Calculated properties

Within optB86b-vdW, Zr3TiS8 [R-3m] is found to have a cell volume V (hexagonal axes) of 792.1 Å³ and a number of formula units Z of 3.

ordered Ba1.5Sr0.5GeO3 [P-3m1] was studied in r2SCAN+rVV10, where its unit cell volume (12 atoms) equals 220.2 Å³.

Within DFT (PBEsol), Zn3BeSeTe3 [Cm] is found to have a conventional cell volume (16 atoms) of 399.4 Å³.

Sn2HfS5Se [Cm] was studied in rVV10, where its cell volume V equals 435.0 Å³, its number of atoms in the cell equals 18 and its volume per atom equals 24.17 Å³.